Simulation summary

SnV4S8 (F-43m) by DFT-r2SCAN -> vibrational entropy at 50 K 21 J/(mol K), vibrational entropy at 100 K 84 J/(mol K), vibrational entropy at 200 K 224 J/(mol K), vibrational entropy at 298 K 330 J/(mol K), vibrational entropy at 600 K 543 J/(mol K), vibrational entropy at 1000 K 705 J/(mol K)
HfZrPd4Al2 (P-6m2) by DFT-r2SCAN -> energy above the hull (EAH) 0.0 meV per atom, E_coh 5.30 eV/atom, density of states at the Fermi energy 0.63 per eV per atom, band value of the electronic specific heat coefficient 11.92 mJ/(mol K²), density ρ 9.18 g cm⁻³, formation energy with SOC -0.848 eV/atom
ScZr5Rh6 (Cmmm) by DFT-r2SCAN -> energy above the hull (EAH) 62 meV per atom, E_coh 6.27 eV/atom, density of states at the Fermi energy 0.88 per eV per atom, band value of the electronic specific heat coefficient 24.8 mJ/(mol K²), density ρ 8.84 g cm⁻³
Sr2Ag3Al4Sn (P-4m2) by DFT-r2SCAN -> energy above the hull (EAH) 69 meV per atom, E_coh 3.27 eV/atom, density of states at the Fermi energy 0.38 per eV per atom, band value of the electronic specific heat coefficient 9.0 mJ/(mol K²), density ρ 5.33 g cm⁻³, formation energy with SOC -0.292 eV/atom
FeSi (Pm-3m), at 6 GPa by DFT-PBEsol -> isotropically averaged linear thermal expansion coefficient (TEC) at 300 K 7.996 10⁻⁶/K, Gruneisen gamma at 300 K 1.999, molar heat capacity at constant pressure and 300 K 42.12 J/(mol K), entropy (298.15 K) 36.96 J/(mol K); vs observed: FeSi (P213) at ambient pressure: linear thermal expansion coefficient 13 10⁻⁶/K (298 K), heat capacity 11.4 cal/(mol K) (298 K), standard entropy 11 cal/(mol K) (298 K)
HfIrNi (P21/m) by PBEsol+DMFT -> coefficient of the T-linear term in the electronic heat capacity 6.405 mJ/(mol K²)
Y3MnIn3Ge2 (P-62m) by DFT-r2SCAN -> energy above the hull (EAH) 47 meV per atom, E_coh 4.04 eV/atom, density of states at the Fermi energy 0.47 per eV per atom, band value of the electronic specific heat coefficient 9.99 mJ/(mol K²), density ρ 6.70 g cm⁻³
Mg8Pt2Ag (Imm2) by DFT-r2SCAN -> energy above the hull (EAH) 53 meV per atom, E_coh 2.98 eV/atom, density of states at the Fermi energy 0.35 per eV per atom, band value of the electronic specific heat coefficient 9.1 mJ/(mol K²), density ρ 5.50 g cm⁻³, formation energy with SOC -0.428 eV/atom
Ru2CoAl3 (P-3m1) by PBEsol+DMFT -> coefficient of the T-linear term in the electronic heat capacity 12.642 mJ/(mol K²)
WCrNi6 (Pmm2) by PBEsol+DMFT -> coefficient of the T-linear term in the electronic heat capacity 35.176 mJ/(mol K²)
CsScMo2O8 (P-3m1) by r2SCAN, harmonic -> edge wavenumber ratio ν_high/ν_low for the first gap in the r2SCAN lattice vibration spectrum (1 in the absence of a gap) 1.34, zero-point energy (ZPE) calculated with r2SCAN 66.1 meV per atom, phonon entropy at 298 K calculated with r2SCAN 311 J/(mol K)
RbHg2ZnF8 (P-1) by DFT-r2SCAN -> energy above the hull (EAH) 73 meV per atom, E_coh 2.79 eV/atom, density of states at the Fermi energy 0.25 per eV per atom, band value of the electronic specific heat coefficient 7.1 mJ/(mol K²), density ρ 6.00 g cm⁻³, formation energy with SOC -1.939 eV/atom
MgZr2N (R-3m) by DFT-r2SCAN -> energy above the hull (EAH) 62 meV per atom, E_coh 5.44 eV/atom, density of states at the Fermi energy 0.67 per eV per atom, band value of the electronic specific heat coefficient 6.36 mJ/(mol K²), density ρ 5.08 g cm⁻³
Pt3In7 (Im-3m) by DFT-r2SCAN -> energy above the hull (EAH) 11 meV per atom, E_coh 3.92 eV/atom, density of states at the Fermi energy 0.19 per eV per atom, band value of the electronic specific heat coefficient 4.5 mJ/(mol K²), density ρ 10.74 g cm⁻³, formation energy with SOC -0.517 eV/atom
Zn4MnS5 (P3m1) by DFT-r2SCAN -> vibrational entropy at 50 K 32 J/(mol K), vibrational entropy at 100 K 96 J/(mol K), vibrational entropy at 200 K 212 J/(mol K), vibrational entropy at 298 K 298 J/(mol K), vibrational entropy at 600 K 463 J/(mol K), vibrational entropy at 1000 K 588 J/(mol K)
CaMg2Zn9 (R-3m) by DFT-r2SCAN -> energy above the hull (EAH) 0.0 meV per atom, E_coh 1.78 eV/atom, density of states at the Fermi energy 0.27 per eV per atom, band value of the electronic specific heat coefficient 7.7 mJ/(mol K²), density ρ 5.69 g cm⁻³
YFe4Ni8 (I4/mmm) by DFT-r2SCAN -> energy above the hull (EAH) 79 meV per atom, E_coh 4.73 eV/atom, density of states at the Fermi energy 0.96 per eV per atom, band value of the electronic specific heat coefficient 29.5 mJ/(mol K²), density ρ 8.05 g cm⁻³
LaCo2Ag (P4/mmm) by PBEsol+DMFT -> coefficient of the T-linear term in the electronic heat capacity 75.96 mJ/(mol K²)
MnCu14Zn (Amm2) by DFT-r2SCAN -> energy above the hull (EAH) 30 meV per atom, E_coh 3.70 eV/atom, density of states at the Fermi energy 0.32 per eV per atom, band value of the electronic specific heat coefficient 12.0 mJ/(mol K²), density ρ 8.89 g cm⁻³
Ag8AlSn2 (P-1) by DFT-r2SCAN -> energy above the hull (EAH) 68 meV per atom, E_coh 2.97 eV/atom, density of states at the Fermi energy 0.26 per eV per atom, band value of the electronic specific heat coefficient 6.8 mJ/(mol K²), density ρ 9.31 g cm⁻³, formation energy with SOC 0.041 eV/atom
Y4BiTe2Se (P2/m) by r2SCAN+rVV10 -> energy above the hull (EAH) 46 meV per atom, E_coh 5.02 eV/atom, density of states at the Fermi energy 0.43 per eV per atom, band value of the electronic specific heat coefficient 8.08 mJ/(mol K²), density ρ 6.61 g cm⁻³, formation energy with SOC -1.555 eV/atom
CaPd4Si4 (P42/nmc) by DFT-r2SCAN -> energy above the hull (EAH) 94 meV per atom, E_coh 4.72 eV/atom, density of states at the Fermi energy 0.30 per eV per atom, band value of the electronic specific heat coefficient 6.39 mJ/(mol K²), density ρ 6.47 g cm⁻³
Sn2GeSi7 (Imm2) by PET-OMAD-S (machine-learned potential) -> lowest Γ-point phonon frequency excluding acoustic modes (imaginary reported as negative) 49.95 cm-1, isotropically averaged linear thermal expansion coefficient (TEC) at 300 K 2.419 10⁻⁶/K, Gruneisen gamma at 300 K 0.336, molar heat capacity at constant pressure and 300 K 214.7 J/(mol K), entropy (298.15 K) 275.1 J/(mol K)
Ta2Ga3 (C2/m) by DFT-r2SCAN -> energy above the hull (EAH) 98 meV per atom, E_coh 5.07 eV/atom, density of states at the Fermi energy 0.38 per eV per atom, band value of the electronic specific heat coefficient 4.50 mJ/(mol K²), density ρ 11.66 g cm⁻³, formation energy with SOC -0.186 eV/atom